Calculated properties

[r2SCANh] iron thiophosphate (space group C2/m): conventional cell volume (Z = 4) = 412.2 Å³
[r²SCAN] zirconium beryllium silicide ZrBe2Si2 (space group P-3m1): volume of the conventional unit cell (Z = 1) = 73.75 Å³
[PBE+U] CsGeMnO4 (space group Pna21): conventional cell volume (28 atoms) = 496.4 Å³
[PBEsol] YPt2GaSi (space group P4/nmm): volume of the conventional unit cell = 174.2 Å³, number of atoms in the cell = 10